First-principles data

compound & space group & case & functional & result \\
\hline
CuAg4In3 & P-6m2 & - & HSE06 & calculated E_gap 0.00 eV \\
ilmenite-type LiAsO3 & R-3 & electrons & HSE06 + spin-orbit coupling & Seebeck coefficient at 900 K and a carrier concentration of 1e+18 cm⁻³ -560 uV/K; Seebeck coefficient at 900 K and a carrier concentration of 1e+19 cm⁻³ -363 uV/K; Seebeck coefficient at 900 K and a carrier concentration of 1e+20 cm⁻³ -178 uV/K \\
sodium strontium aluminum hydride (NaSrAlH6) & F-43m, cubic & shear strain of +1.5% between the [001] and [110] directions & r2SCAN+D4 & elastic strain energy 0.214 meV per atom; shear stress σs 0.413 GPa \\
Li2AgAsS4 & I-42m, tetragonal & - & r2SCAN & CBM effective mass 0.76 m_e \\